DFT results

Al4Sc2Sr6O15 (C2, no. 5), point defect Si_Al, 4c position, (x, y, z) = (0.02, 0.5, 0.23), growth chemical potentials minimizing the defect's E_form
functional: r²SCAN with HSE06 band edges
formation energy (charge +1, Fermi level at VBM): -3.86 eV

MgK2H4 (I4/mmm, no. 139), point defect Na_K, in equilibrium with the host's decomposition products
functional: r²SCAN with HSE06 band edges
formation energy (charge +2, Fermi level at VBM): -1.82 eV
formation energy (charge 0, Fermi level at VBM): 0.35 eV
formation energy (charge -1, Fermi level at VBM): 4.82 eV
formation energy (charge -2, Fermi level at VBM): 10.18 eV